Calculated properties

formula & space group & theory & result \\
\hline
LaAuO2 & P63/mmc & r2SCAN shifted to the HSE06 gap & long-wavelength refractive index 2.14; high-frequency dielectric constant 4.59; index of refraction at 589 nm 2.22; optical birefringence (λ → ∞) 0.047; Δn(589 nm) 0.071; V-number 19 \\
orthorhombic Ca$_2$Co$_2$Mg & Immm, No. 71 & DFT-PBEsol & min. optical phonon freq. at Γ (imag. as negative) 119.9 cm^-1 \\